DFT results

[r²SCAN] Ca2Cu5Al12 (R-3m): N(EF) = 0.33 per eV per atom
[r²SCAN] WFe4Al (F-43m): N(EF) = 0.61 per eV per atom
[r²SCAN] Ga4PtY (#63): N(EF) = 0.26 per eV per atom
[r²SCAN] Sc12Mn5C15 (P-62m): N(EF) = 0.38 per eV per atom
[r²SCAN] Y3RuIr2 (P-3m1): N(EF) = 0.36 per eV per atom
[r²SCAN] NbW5Mo6 (Immm): N(EF) = 0.44 per eV per atom
[r²SCAN] Zr2TiNi4P4 (Pm): N(EF) = 0.21 per eV per atom
[r²SCAN] NiZr4C3 (#194): N(EF) = 0.22 per eV per atom
[r²SCAN+rVV10] BiSn2Y (#123): N(EF) = 0.42 per eV per atom
[r²SCAN] SnIn8La2 (#123): N(EF) = 0.49 per eV per atom
[r²SCAN] Al3Mg2B10 (#191): N(EF) = 0.086 per eV per atom
[r²SCAN] Pt3Mg3Y2La (#38): N(EF) = 0.70 per eV per atom
[r²SCAN] MnPdRh2S8 (P2/m): N(EF) = 0.49 per eV per atom
[r²SCAN] Ga4PdBa (#51): N(EF) = 0.29 per eV per atom
[r²SCAN] GaFe2CrN (#12): N(EF) = 0.41 per eV per atom
[r²SCAN] Y2ZrInO (P4/mmm): N(EF) = 0.50 per eV per atom